rhombohedral Hf2Ni2Be15 (R-3m, rhombohedral)
functional: r2SCAN
Hf 5d PDOS at EF (states/eV/Hf atom): 0.62
Ni 3d PDOS at EF (states/eV/Ni atom): 0.61